{"compound": "In2PbTlBr6", "space_group": "R3", "method": "HSE06 hybrid DFT", "calculated band gap [eV]": 0.39}
{"compound": "glassy Sn27Al7.6O65.4", "method": "r2SCAN+rVV10", "remark": "a learned potential made the glass", "electronic dielectric constant": 4.02, "static dielectric constant": 15.9}
{"compound": "glassy Ti13Hf11.2Al10.9O64.9", "method": "r2SCAN+rVV10", "remark": "a learned potential made the glass", "mean Born charge (Al) [e]": 3.10, "mean Born charge (Hf) [e]": 5.04, "mean Born charge (O) [e]": -2.34, "mean Born charge (Ti) [e]": 4.77}
{"compound": "TiS2(0001) on top of SiO2(101) [P41212]", "method": "r2SCAN+rVV10", "work of separation [J/m²]": 0.699, "shortest distance across [Å]": 1.66, "interface dipole [eV]": -0.882}